DFT results

* monolayer WSe2 on Rh(111): r2SCAN+rVV10 unrelaxed work of separation 1.304 J/m², spacing 2.381 Å, work function of the contact 5.186 eV, change of vacuum level on adding the sheet -0.769 eV
* Mg3Zn3S2Se4 (space group No. 8): PBEsol+U hole mass (harmonic mean over directions) 0.495 m_e
* NbS3 (space group P21/c): r2SCAN+rVV10 shifted to the HSE06 gap calculated onset above band gap 0.31 eV, onset of direct absorption at 10 per μm 2.44 eV, direct absorption at 589 nm 2.8 per μm, efficiency of an ideal solar cell 0.5 μm thick by direct absorption 23.4 %
* CaYGa2 (space group No. 38): DFT (r2SCAN) unscreened plasma energy of free electrons 2.56 eV, least unscreened plasma energy over polarisations 1.19 eV, lowest plasmon 12.84 eV, sunlight absorbed by an opaque piece 49 %, daylight through a 10 nm film 30 %, width of hyperbolic range 0.04 eV